Within hybrid DFT (HSE06), Sr$_{3}$La$_{2}$Al$_{2}$O$_{9}$ (I4/mmm) is found to have a calculated E$_{g}$ of 4.3 eV.
Within DFT (r2SCAN), ZnGa2TiN4 (P21) is found to have a net magnetization of 0.0 μB per atom.